rev-vdW-DF2 run on trigonal CoNiCl6 in P-31m, uniaxial strain ∥ [0001]: +3% finished: volume = 21.6 Å³ per atom
r2SCAN meta-GGA run on orthorhombic LaYIr2Al in Imm2 finished: absorption of a small sphere in water (400 to 700 nm) = 14 μm²/μm³, absorption of a small sphere in water (700 to 1350 nm) = 5.4 μm²/μm³
r²SCAN+rVV10 run on TlCu2BrCl2 in P21/m finished: field gradient Vzz (Br) = 17.9 ×10²¹ V/m², field gradient's asymmetry (Br) = 0.38, quadrupole coupling size (Br) = 133 MHz, highest NQR line (Br) = 68.3 MHz
r²SCAN+U+rVV10 run on rhombohedral Co3TeO8 in R-3m finished: mean on site force constant (Co) = 498 N/m, mean on site force constant (Te) = 649 N/m, mean on site force constant (O) = 256 N/m
DFT (PBEsol) run on trigonal Ru2Ga2Ge in P-3m1 finished: lowest optical phonon at the zone centre (negative if imaginary) = 116.5 cm⁻¹, resistivity from phonons at 300 K (in the basal plane) = 24.09 μΩ cm, resistivity from phonons at 300 K (along c) = 31.01 μΩ cm, electron-phonon coupling constant λ = 0.563, electrons' mean free path at 300 K = 4.533 nm
r2SCAN meta-GGA run on monoclinic Sr2YRuO6 in P21/c finished: gap slope with pressure = -5.0 meV/GPa, theoretical gap slope with log volume = 0.75 eV, theoretical least direct gap slope with log volume = 0.62 eV, log moment slope with log volume = 0.11, hydrostatic bulk modulus = 150 GPa
r2SCAN meta-GGA run on Co2CuGe3 in Pnma finished: volume = 13.5 Å³ per atom
r²SCAN+rVV10 run on Cs3Au2I7 in I4/mmm finished: plasma frequency = 2.65 eV, rms Fermi velocity = 8.91 ×10⁵ m/s, resistivity times mean free path = 62.9 ×10⁻¹⁶ Ω m², lowest plasma frequency = 0.25 eV, highest plasma frequency = 3.24 eV, resistivity times mean free path along best axis = 42.1 ×10⁻¹⁶ Ω m²
r²SCAN shifted to the HSE06 gap + SOC run on rhombohedral CsTlB2Cl8 in R-3 finished: refractive index at long wavelengths = 1.74, electronic permittivity = 3.01, refractive index at 589 nm = 1.76, birefringence at long wavelengths = 0.008, birefringence at 589 nm = 0.009, Abbe number = 39
MS-PBEl run on SrO4 in C2/c finished: theoretical band gap = 0.00 eV
r2SCAN meta-GGA run on orthorhombic InOF in Pbcm finished: mean electron effective mass = 0.27 electron masses
r²SCAN+rVV10 run on orthorhombic La4GaBiN in Cmcm finished: unscreened plasma energy of free electrons = 2.00 eV, least unscreened plasma energy over polarisations = 1.78 eV, lowest plasmon = 11.63 eV, sunlight absorbed by an opaque piece = 54 %, daylight through a 10 nm film = 35 %, width of hyperbolic range = 0.00 eV
HSE06 hybrid DFT run on FeB-type HfSi, 2p3/2 core orbital of silicon finished: binding energy from the Fermi level = 99.23 eV
PBEsol + SOC run on Mg3RhAu2In3 in P-62m finished: plasma energy = 4.9 eV, root mean square Fermi speed = 0.71 ×10⁶ m/s, states of both spins at Fermi level = 0.35 per eV per atom, electron phonon coupling lambda = 0.38, transport electron phonon coupling = 0.38, phonon energy below which half of the transport coupling lies = 7.8 meV
r²SCAN + SOC run on orthorhombic RbTlCu2Br4 in I222 finished: valence spin splitting = 0.00 meV, conduction spin splitting = 280 meV, conduction spin splitting coefficient α = 1.3 eV Å
r2SCAN meta-GGA run on rhombohedral CaZrO3 in R3c (remark: signs depend on the cell's orientation) finished: second-harmonic coefficient (d33) = -6.14 pm/V, second-harmonic coefficient (d22) = 1.66 pm/V, second-harmonic coefficient (d31) = -0.12 pm/V
r²SCAN+U run on tetragonal Sr2Mn2CmO7 in I4mm finished: states at Fermi level with spin-orbit coupling = 0.08 per eV per atom
HSE06 + SOC run on orthorhombic SrCu2SiSe4 in I222 finished: undoped Seebeck coefficient with scattering by density of states (600 K) = -130 μV/K, undoped Seebeck coefficient with scattering by density of states (900 K) = -97 μV/K
DFT (PBEsol) run on rhombohedral KInBr3 in R-3 finished: mean electron effective mass = 0.41 electron masses
HSE06 + SOC run on orthorhombic Ba2SrSnO in Imma finished: undoped carriers of each sign (300 K) = 3.1e+18 per cm³, undoped carriers of each sign (600 K) = 1.3e+19 per cm³, undoped carriers of each sign (900 K) = 3e+19 per cm³
r2SCAN meta-GGA run on Hf3MnFe2 in P4/mmm finished: plasma frequency = 3.19 eV, rms Fermi velocity = 2.98 ×10⁵ m/s, resistivity times mean free path = 16.7 ×10⁻¹⁶ Ω m², lowest plasma frequency = 1.76 eV, highest plasma frequency = 3.70 eV, resistivity times mean free path along best axis = 12.6 ×10⁻¹⁶ Ω m²
r²SCAN+rVV10 run on orthorhombic Cu3Al (100) on cubic ZnSe (110) (remark: this method failed a lab check: work of separation) finished: work of separation = 0.92 J/m²
r²SCAN+rVV10 run on RbKS in Pnma, neutral K vacancy, K-rich finished: unrelaxed formation energy = 3.31 eV
r²SCAN with HSE06's shift run on glassy Ge0.36As0.13Te0.51 (remark: a learned potential made the glass) finished: refractive index at 1550 nm = 4.453
r2SCAN meta-GGA run on orthorhombic YNbC2 in Pnma finished: states at the Fermi level per eV per atom of its element (Y 4d) = 0.27, states at the Fermi level per eV per atom of its element (Nb 4d) = 0.38, states at the Fermi level per eV per atom of its element (C 2p) = 0.18
r²SCAN+rVV10 with HSE06 band edges run on In7AlAs8 in F-43m, Ni on In's site, site 4a at 0 0 0 finished: zero phonon line (hole capture at charge -1) = 0.38 eV, relaxation energy (hole capture at charge -1) = 0.11 eV, mean phonon energy (hole capture at charge -1) = 17 meV, lower bound on the Huang Rhys factor (hole capture at charge -1) = 6.4, classical barrier to nonradiative capture (hole capture at charge -1) = 0.18 eV, emission peak if radiative (hole capture at charge -1) = 0.28 eV
r²SCAN+SOC run on rhombohedral Sc4Rh2PdZn in R-3m finished: density of states within about 0.4 eV of the Fermi level = 0.554 states/eV per atom
DFT (PBEsol) run on monoclinic ordered Sn0.25Ge0.75Se0.375S0.125Te0.5 in Pm finished: formation energy = -0.20 eV per atom
r2SCAN meta-GGA run on Sr2PtScO6 in Fm-3m finished: plasma frequency = 2.14 eV, rms Fermi velocity = 2.45 ×10⁵ m/s, resistivity times mean free path = 28.6 ×10⁻¹⁶ Ω m², spin polarisation of current = -92 %
r²SCAN+U+rVV10 run on monoclinic MoAs2O7 in P21/c finished: elastic constant (C46) = 2.5 GPa
r²SCAN+rVV10 run on Tl2PbIn2I6 in C2/m finished: volume = 42.6 Å³ per atom
r2SCAN meta-GGA run on double perovskite Sr2YSbO6, T/K = 600 finished: lattice thermal conductivity = 1.9 W/(m K), isotopically pure lattice thermal conductivity = 1.9 W/(m K), lattice thermal conductivity in 100 nm grains = 1.6 W/(m K), lattice thermal diffusivity = 0.69 mm²/s, isochoric heat capacity = 2.77 MJ/(m³ K), heat capacity weighted anharmonic linewidth percent of frequency = 5.6